Computed values

According to PET-OMat-S (machine-learned potential), ordered Rb<sub>2</sub>Zr<sub>0.5</sub>Ti<sub>0.5</sub>As<sub>2</sub> (I222) has a unit-cell volume (20 atoms) of 733.2 Å³ and a volume per atom of 36.66 Å³.

According to r2SCAN, Hf<sub>3</sub>Zr<sub>3</sub>ReBi<sub>2</sub> (P-62m) has a unit-cell volume (9 atoms) of 202.3 Å³ and a volume per atom of 22.48 Å³.

At the PBEsol level, Cu2HgSnS4 (Pmn21) shows a unit-cell volume (Z = 2) of 333.0 Å³.

At the PET-OMat-S (machine-learned potential) level, Sc<sub>4</sub>Ag<sub>2</sub>MgAl (R-3m) shows a unit-cell volume (hexagonal axes) of 501.3 Å³ and a number of formula units Z of 3.